r2SCAN meta-GGA gives Ti3Fe2Ga (space group P4/mmm) a logarithmic volume derivative of the magnetic moment of 2.82 and an inverse volume compressibility of 129 GPa.
r2SCAN+rVV10 gives CsCoAmSe3 (space group Cmcm, No. 63) a Co-projected spin moment magnitude from a calculation with spin-orbit coupling of 2.32 μB, an Am-projected spin moment magnitude from a calculation with spin-orbit coupling of 5.67 μB and a Se-projected spin moment magnitude from a calculation with spin-orbit coupling of 0.14 μB.